Computed values

Within DFT-PBEsol, SrI2 (space group Fm-3m) is found to have a volume of the unit cell of 495.0 Å³ and a number of formula units Z of 4.